DFT (r2SCAN) run on Pr3TaO7 in Cmcm (remark: 4f levels left out) finished: energy above hull (E_hull) = 6 meV atom⁻¹, density ρ = 7.36 g cm⁻³, DFT+SOC formation energy = -3.528 eV atom⁻¹
DFT (r2SCAN) run on VFe₅Ni₆ in C2/m finished: V 3d partial density of states at the Fermi level per eV per V atom = 0.90, Fe 3d partial density of states at the Fermi level per eV per Fe atom = 0.47, Ni 3d partial density of states at the Fermi level per eV per Ni atom = 0.34
DFT (r2SCAN) run on AuCu3-type PrSn₃ finished: real part of the dielectric function at 633 nm = -19, ε″(633 nm) = 23
r²SCAN+rVV10 run on MgTe₂F₁₀ in Ibam finished: electron effective mass mn* (density of states) = 1.6 m₀, effective DOS Nc (T = 300 K) = 4.9e+19 cm⁻³, energy separation between the two lowest conduction bands = 0.05 eV, effective mass (holes) = 5.2 m₀, hole DOS mass mdh = 8.0 m₀, VB effective density of states at 300 K = 5.6e+20 cm⁻³
DFT (r2SCAN) run on SrSi(PO4)2 in C2/m finished: highest infrared-active longitudinal optical mode frequency = 1268 cm^-1
DFT (r2SCAN) run on Zr₅Al₁₁ in P4mm finished: shortest Zr–Al distance = 2.85 Å, Al–Al nearest-neighbor distance = 2.88 Å
DFT (r2SCAN) run on AgZn₆Ga₅ in Pmmm (remark: elastically unstable) finished: single-crystal elastic constant C44 = -2.9 GPa, single-crystal elastic constant C55 = 8.7 GPa, single-crystal elastic constant C66 = 5.9 GPa
hybrid DFT (HSE06) run on IrVO₄ in P2₁/c finished: magnetic moment = 0.0 μ_B/atom
r²SCAN+U+rVV10 run on K₂WBr₆ in I4/m finished: electron effective mass mn* (density of states) = 2.1 m₀, effective DOS Nc (T = 300 K) = 7.8e+19 cm⁻³, energy separation to the next conduction band of the same spin = 1.13 eV, effective mass (holes) = 11 m₀, hole DOS mass mdh = 14 m₀, VB effective density of states at 300 K = 1.3e+21 cm⁻³
r²SCAN+U+rVV10 run on copper dinitrate in P1̄ finished: Curie–Weiss temperature = 18 K
DFT-PBEsol run on VHfTaO6 in P42nm finished: DOS near EF (about ±0.4 eV) = 0.374 states/eV per atom, spin polarisation of the electronic states near the Fermi level = 99.81 %, maximum spin magnetic moment on a single atom = 1.526 Bohr magnetons
r²SCAN+rVV10 run on Cd0.875Cr0.125Se in P63mc, random alloy finished: volume = 28 Å³ per atom
hybrid DFT (HSE06) run on C10H14MnN8O2 in P-1 finished: calculated Eg^dir = 5.23 eV
a dielectric-dependent hybrid + SOC run on Ba₀.₅Sr₀.₅Zr₀.₅Sn₀.₅O₃/lanthanum lutetium oxide heterostructure, (001) orientation, at the in-plane lattice constant of Ba₀.₅Sr₀.₅Zr₀.₅Sn₀.₅O₃ finished: valence-band offset (Ba₀.₅Sr₀.₅Zr₀.₅Sn₀.₅O₃ minus LaLuO₃) = -0.902 eV, calculated band gap Eg of Ba₀.₅Sr₀.₅Zr₀.₅Sn₀.₅O₃ = 6.576 eV, calculated band gap Eg of LaLuO₃ = 6.608 eV
hybrid DFT (HSE06) run on In6WO12 in R-3, interstitial In (remark: further charges may be stable) finished: zero-phonon line energy E_ZPL for capture of a hole by the defect with charge +2 = 3.39 eV, Franck–Condon relaxation energy on hole trapping by the +2 charge state = 1.00 eV, ⟨ħω⟩ (h⁺ capture, initial q = +2) = 73 meV, S (Huang–Rhys, lower bound) for h⁺ capture at q = +2 = 13.8, classical activation barrier to radiationless hole capture at a centre of charge +2 = 1.43 eV, luminescence band maximum for radiative capture of a hole by the defect with charge +2 = 2.39 eV
DFT (r2SCAN) run on La2ScFeO6 in P-1, neutral O vacancy (site 2 of 3), 30-atom cell (remark: not the ground state) finished: displacement d_max of the most displaced host atom = 0.466 Å
DFT (r2SCAN) run on FeNi in P4/nmm finished: formation energy from the elements = 0.0 eV atom⁻¹
r²SCAN+U run on Ce₃Th₃O₁₁ in Pm finished: shortest Ce–O distance = 2.26 Å, shortest Th–O distance = 2.37 Å
DFT (LDA) run on Hf₃Zr₃PtPd in R3 finished: volume = 19 Å³ per atom
DFT (r2SCAN) run on Sc₃AsS₂ in Immm finished: superconducting gap Δ = 0.095 meV, London penetration depth λL = 44 nm, coherence length ξ = 1000 nm, γ (with electron-phonon mass enhancement) = 9.0 mJ/(K² mol of formula units), spin-summed density of states at the Fermi energy = 0.45 per eV per atom, ħω_p = 5.3 eV
Boltzmann equation in the hybrid HSE06 run on Ca₄Nb₂O₉ in P3̄c1 finished: proportion of lattice thermal conductivity due to interband phonon tunnelling at 300 K (Boltzmann transport, HSE06) = 14.30 %, anisotropy factor κ_lat(max)/κ_lat(min) at T = 300 K from the BTE with the HSE06 hybrid functional = 1.16, smallest principal value of the HSE06 BTE lattice thermal conductivity tensor at 300 K = 3.94 W/m-K, HSE06 average phonon linewidth-to-frequency ratio at 300 K = 2.4 %, orientation-averaged phonon thermal conductivity at 300 K calculated with the HSE06 hybrid functional = 4.16 W/m-K
DFT (LDA) run on VGa₃ in I4/mmm, (100) surface plane, 3.7 Å film (remark: doubtful: it includes the strain energy of another functional's geometry) finished: E_surf = 1.9 J/m2
DFT-PBEsol run on ordered Cd₀.₇₅Zn₀.₂₅S₀.₇₅Te₀.₂₅ in R3m, Se_Te, 1 in 4 finished: ΔE_sub = -0.6 eV
r²SCAN+rVV10 run on CsMn(SCN)₃ in P2₁/c finished: density ρ = 2.54 g cm⁻³, energy relative to competing phases = 186 meV atom⁻¹, cohesive energy per atom = 4.92 eV atom⁻¹
DFT (r2SCAN) run on Mg₂HfPd₂ in Cmmm finished: plasma frequency = 5.52 eV, rms electron group velocity at EF = 6.83 ×10⁵ m/s, resistivity–mean free path product (ρλ) = 11.7 ×10⁻¹⁶ Ω m², minimum plasma frequency = 5.38 eV, largest principal plasma frequency = 5.75 eV, ρλ along the most favorable axis = 10.9 ×10⁻¹⁶ Ω m²
DFT (r2SCAN) run on Sr₅In₃ in I4/mcm, neutral Va_In, site 8h at 0.39 0.89 0, In-rich finished: energy of formation with atoms fixed at their unrelaxed positions = 1.28 eV
DFT (r2SCAN) run on Ir₂Pt in P3̄m1 finished: formation energy from the elements = 0.0 eV atom⁻¹
r²SCAN shifted to the HSE06 gap run on copper silicofluoride in P1̄ finished: n∞ = 1.42, high-frequency dielectric constant ε∞ = 2.03, refractive index at 589 nm = 1.43, long-wavelength refractive-index anisotropy = 0.048, optical birefringence at 589 nm = 0.052, Abbe's number = 96
r²SCAN+rVV10 run on amorphous Hf79Zr21 oxynitride with 7% N (remark: a learned potential made the glass; this method failed its lab check; its conductivities tend to be low) finished: κAF at 600 K = 1.02 W/m-K
DFT (r2SCAN) run on Er₂Ni₂Ga in Immm finished: ρλ along the worst axis = 27.6 ×10⁻¹⁶ Ω m²
DFT (r2SCAN) run on Mg₃Y₄Co₂ in P2/m finished: formation energy from the elements = -0.1 eV atom⁻¹
DFT-PBEsol run on CuAgCdGeS₂Te₂ in C2 finished: bulk modulus B = 57 GPa